Simulation summary

compound	symmetry	method	maximum local moment m_max [μ_B]	Js [T]	absolute spin polarisation at the Fermi level [%]	min(E_non-FM) − EFM [meV per magnetic atom]
barium calcium selenide (Ba2CaSe)	P4/nmm	DFT-r2SCAN	0.12	0.01	34	152